Calculated properties

Q: What does DFT-HSE06 give for a B substitutional neighboring Mn in an interstitial position in diamond cubic Si (Fd-3m, No. 227) (remark: shallow levels aren't counted)?
A: The maximum stable charge is 1 e and the minimum stable defect charge q is 0 e.

Task: estimate the DFT-HSE06 result for a Hf-for-Si substitution neighboring Cu in an interstitial position in quartz (O2Si) (P3221, No. 154) (remark: shallow levels aren't counted).
Answer: maximum stable charge 2 e

Task: estimate the DFT-HSE06 result for a Li-for-Ga substitution neighboring a Sc-for-Ga substitution in wurtzite GaN (P63mc, No. 186) (remark: shallow levels aren't counted).
Answer: maximum stable charge 1 e and minimum stable defect charge q -2 e

Task: estimate the DFT-HSE06 result for an O-site vacancy neighboring an O-site vacancy in rutile O2Ti (remark: sensitive to the host's soft mode; v_O–v_O(+4) may not be converged; shallow levels aren't counted).
Answer: maximum stable charge 4 e